- NaCu2HgF8 (I422): r2SCAN Fermi-level density of states 0.45 per eV per atom
- TaVCo (Amm2): r2SCAN shortest V–V distance 2.38 angstrom, minimum vanadium–cobalt bond distance d_min 2.39 angstrom, shortest Co–Co distance 2.40 angstrom, minimum tantalum–cobalt bond distance d_min 2.80 angstrom
- CeCo3B2 (P6/mmm): PBEsol spin magnetic moment μ_S on the cerium atom 0.00 μB, spin magnetic moment μ_S on the cobalt atom 0.00 μB
- monoclinic Rb2Y2PaTe6 (C2/m, monoclinic): r²SCAN+rVV10 atomic volume 40 Å³ per atom
- trigonal FePd2O6 (P-31m, trigonal): HSE06 theoretical bandgap energy 1.3 eV
- trigonal CsKP (P-3m1, trigonal): r²SCAN+rVV10 shortest P–P distance 2.25 angstrom, shortest K–K distance 3.18 angstrom, minimum cesium–potassium bond distance d_min 3.66 angstrom
- BaAlF5 (P212121): r2SCAN (remark: signs depend on the cell's orientation) second-order nonlinear coefficient d14 -0.14 pm/V
- HfZrHg2 (P4mm): HSE06 (remark: doubtful: the cell is unstable against strain in DFT) elastic stiffness constant C11 76.71 GPa, elastic stiffness constant C12 152.1 GPa, elastic stiffness constant C13 90.78 GPa, elastic stiffness constant C33 132.0 GPa, elastic stiffness constant C44 50.60 GPa
- tetragonal ScZr3Sn2 (P-4m2, tetragonal), Mössbauer hyperfine parameters of 119Sn: r2SCAN Sn Mössbauer shift δ (w.r.t. CaSnO3 or SnO2) 1.66 mm/s, quadrupole splitting (QS) at the Sn site 0.29 mm/s, zz component of the Sn electric-field-gradient tensor in its principal axis system -3.43 ×10²¹ V/m², EFG asymmetry (Sn) 0.15
- tetragonal ErMo(CN)8·4H2O (P4/nmm, tetragonal): r²SCAN+rVV10 (remark: 4f levels left out) energy cost of exfoliation per unit area (ΔE_exf) 43.9 meV/Å², per-atom exfoliation energy 79 meV per atom, rigid-layer exfoliation energy 83.6 meV/Å², IE (monolayer) 7.25 eV
- trigonal Ba3BiRu2O9 (P-3m1, trigonal), Mössbauer hyperfine parameters of 99Ru: r2SCAN isomer shift at Ru nuclei with respect to a metallic Ru absorber -0.20 mm/s, Ru Mössbauer quadrupole coupling constant e²qQ -0.04 mm/s
- tetragonal MgRhGe (I4/mmm, tetragonal): r2SCAN Rh-4d N(E_F) per eV per Rh atom 0.18, Ge-4s N(E_F) per eV per Ge atom 0.019, Ge-4p N(E_F) per eV per Ge atom 0.36